r2SCAN run on Ba2AgZn4Ga3 in P-4m2 finished: Ga 4s orbital occupancy per atom = 1.6, normalized first moment of the occupied Ga 4s projected density of states about E_F = -5.98 eV, Ga 4p orbital occupancy per atom = 3.3, normalized first moment of the occupied Ga 4p projected density of states about E_F = -2.02 eV
r2SCAN+rVV10 run on Bi2Ge3Te6 in R3m finished: Te 5s orbital occupancy per atom = 1.8, normalized first moment of the occupied Te 5s projected density of states about E_F = -11.79 eV, Te 5p orbital occupancy per atom = 4.2, normalized first moment of the occupied Te 5p projected density of states about E_F = -3.37 eV
r2SCAN+rVV10 run on ZnCdTeSe in I212121 finished: Te 5p orbital occupancy per atom = 5.1, occupied Te 5p band centre relative to the VBM = -2.08 eV, Se 4p orbital occupancy per atom = 5.2, occupied Se 4p band centre relative to the VBM = -2.55 eV
r2SCAN+rVV10 run on UTlBr6 in Cc finished: Tl 6s orbital occupancy per atom = 2.0, occupied Tl 6s band centre relative to the VBM = -3.38 eV, Tl 6p orbital occupancy per atom = 0.7, U 6d orbital occupancy per atom = 2.5, U 5f orbital occupancy per atom = 2.8, occupied U 5f band centre relative to the VBM = -0.87 eV
r2SCAN run on Zn3GeTe2F6 in C2 finished: Te 5s orbital occupancy per atom = 1.9, occupied Te 5s band centre relative to the VBM = -10.46 eV, Te 5p orbital occupancy per atom = 4.9, occupied Te 5p band centre relative to the VBM = -1.53 eV, F 2p orbital occupancy per atom = 5.6, occupied F 2p band centre relative to the VBM = -4.75 eV
r2SCAN run on GaIn5Ag4 in C2/m finished: Ga 4s orbital occupancy per atom = 1.4, normalized first moment of the occupied Ga 4s projected density of states about E_F = -5.83 eV, Ga 4p orbital occupancy per atom = 2.2, normalized first moment of the occupied Ga 4p projected density of states about E_F = -3.61 eV
r2SCAN+rVV10 run on In2AcLaSe4 in P2/m finished: Ac 6d orbital occupancy per atom = 1.8, Ac 5f orbital occupancy per atom = 0.4, occupied Ac 5f band centre relative to the VBM = -2.54 eV, Se 4p orbital occupancy per atom = 4.6, occupied Se 4p band centre relative to the VBM = -2.66 eV
r2SCAN run on NaIrTl2H6 in P-3m1 finished: H 1s orbital occupancy per atom = 1.2, occupied H 1s band centre relative to the VBM = -2.98 eV
r2SCAN run on NbBi3O7 in C2221 finished: O 2p orbital occupancy per atom = 5.0, occupied O 2p band centre relative to the VBM = -2.96 eV
r2SCAN run on Nb5SrBa2O15 in P4/mbm finished: Ba 5p orbital occupancy per atom = 5.9, normalized first moment of the occupied Ba 5p projected density of states about E_F = -13.74 eV, Nb 4d orbital occupancy per atom = 2.6, normalized first moment of the occupied Nb 4d projected density of states about E_F = -6.38 eV, O 2p orbital occupancy per atom = 4.9, normalized first moment of the occupied O 2p projected density of states about E_F = -5.12 eV
r2SCAN+rVV10 run on Bi4CuRh3Sr2 in P-4m2 finished: Rh 4d orbital occupancy per atom = 8.6, normalized first moment of the occupied Rh 4d projected density of states about E_F = -2.11 eV, Cu 3d orbital occupancy per atom = 9.8, normalized first moment of the occupied Cu 3d projected density of states about E_F = -3.04 eV, Bi 6s orbital occupancy per atom = 1.7, normalized first moment of the occupied Bi 6s projected density of states about E_F = -11.39 eV
r2SCAN run on Pd8SbAs2 in C2/m finished: As 4s orbital occupancy per atom = 1.6, normalized first moment of the occupied As 4s projected density of states about E_F = -12.24 eV, As 4p orbital occupancy per atom = 3.4, normalized first moment of the occupied As 4p projected density of states about E_F = -5.03 eV